Simulation summary

Within r2SCAN, Th2Rh3Ge5 (space group #72) is found to have a unit cell volume (40 atoms) of 739.2 Å³ and a volume per atom of 18.48 Å³.
Within r2SCAN, CoSi3P4 (space group I-42m) is found to have a unit cell volume of 276.8 Å³, a number of atoms in the cell of 16 and a volume per atom of 17.30 Å³.
Within PET-OMat-S (machine-learned potential), PtAgCu2 (space group #166) is found to have a unit cell volume (hexagonal axes) of 345.2 Å³, a number of atoms in the cell of 24 and a volume per atom of 14.39 Å³.
Within PET-OMAD-S (machine-learned potential), Ti4GaC2As (space group #187) is found to have a unit cell volume (8 atoms) of 105.1 Å³.
rock salt magnesium monosulfide was studied in PET-MAD-S 1.6 (machine-learned potential), where its unit cell volume equals 141.2 Å³ and its number of formula units Z equals 4.
Within r2SCAN, Sr2Ir3CuGe4 (space group #115) is found to have a unit cell volume of 188.6 Å³ and a number of atoms in the cell of 10.
Th2O2SeS (space group #99) was studied in PBEsol, where its unit cell volume equals 107.8 Å³ and its number of atoms in the cell equals 6.
Mg3AgAl3Ge2 (space group #189) was studied in revTPSS, where its unit cell volume equals 160.9 Å³, its number of atoms in the cell equals 9 and its volume per atom equals 17.88 Å³.
MgTe2O5 (space group #60) was studied in r2SCAN, where its unit cell volume (Z = 4) equals 467.2 Å³.
KLi2WO3F3 (space group #143) was studied in r2SCAN+rVV10, where its unit cell volume equals 140.8 Å³ and its number of formula units Z equals 1.
Within PET-OMat-S+D3(BJ) (machine-learned potential), C4H5N3O5 (space group #2) is found to have a unit cell volume (Z = 2) of 324.8 Å³ and a volume per atom of 9.554 Å³.
zinc blende gallium mononitride (space group #216) was studied in PET-OMat-S (machine-learned potential), where its unit cell volume equals 94.06 Å³ and its number of formula units Z equals 4.
Within HSE06, hcp indium metal is found to have a unit cell volume of 53.86 Å³ and a number of atoms in the cell of 2.
NiPd4Al (space group #65) was studied in r2SCAN, where its unit cell volume (Z = 2) equals 166.8 Å³ and its volume per atom equals 13.90 Å³.
Zr2In2N (space group #166) was studied in HSE06, where its unit cell volume (hexagonal axes) equals 287.1 Å³ and its number of atoms in the cell equals 15.
Within r2SCAN, CaMg3Zn8 (space group #156) is found to have a unit cell volume of 202.8 Å³ and a number of atoms in the cell of 12.
Within r2SCAN, MgCoGa (space group #129) is found to have a unit cell volume of 94.44 Å³, a number of formula units Z of 2 and a volume per atom of 15.74 Å³.
Within r2SCAN-L, Ti3VC4 (space group #221) is found to have a unit cell volume of 78.71 Å³ and a number of atoms in the cell of 8.
lutetium vanadate (LuVO4) (space group #63) was studied in LDA, where its unit cell volume equals 330.5 Å³ and its number of formula units Z equals 4.
Ga5C3N (space group #186) was studied in PBEsol, where its unit cell volume equals 218.1 Å³, its number of atoms in the cell equals 18 and its volume per atom equals 12.12 Å³.
NbMoSe4 (space group P-3m1) was studied in GFN1-xTB (tight binding) (remark: doubtful: it relaxed to a cell whose proportions differ from the given one's by over 8%), where its unit cell volume equals 225.1 Å³, its number of formula units Z equals 2 and its volume per atom equals 18.76 Å³.
Within r2SCAN+D3(BJ), Hf3S3Se2Te (space group #8) is found to have a unit cell volume of 447.7 Å³ and a number of atoms in the cell of 18.
Within r2SCAN, Sc2ZrTi3Nb2C8 (space group #12) is found to have a unit cell volume of 362.0 Å³ and a number of atoms in the cell of 32.
Bi2Co4O9 (space group #55) was studied in PBE+U, where its unit cell volume equals 378.0 Å³ and its number of atoms in the cell equals 30.
Bi2ScInO (space group P4/mmm) was studied in optB88-vdW, where its unit cell volume (5 atoms) equals 120.1 Å³.
Within revPBE, CuAu-ordered InGaP2 (space group #115) is found to have a unit cell volume of 97.45 Å³, a number of formula units Z of 1 and a volume per atom of 24.36 Å³.
Within PBE+D3(BJ), GeSiBi2Cl2 (space group #25) is found to have a unit cell volume (6 atoms) of 181.4 Å³.
Within r2SCAN, In2PS (space group #141) is found to have a unit cell volume (Z = 4) of 339.2 Å³ and a volume per atom of 21.20 Å³.
Within r2SCAN+rVV10, MgCr2SnO6 (space group R3) is found to have a unit cell volume (hexagonal axes) of 310.1 Å³ and a number of formula units Z of 3.
ZrNb5N6 (space group Cmmm) was studied in SevenNet-0 (machine-learned potential), where its unit cell volume (24 atoms) equals 276.1 Å³.
ZrPdP (space group #194) was studied in r2SCAN, where its unit cell volume equals 100.9 Å³ and its number of formula units Z equals 2.
Within r2SCAN+U+rVV10, CuMnCl3 (space group #12) is found to have a unit cell volume of 417.6 Å³, a number of atoms in the cell of 20 and a volume per atom of 20.88 Å³.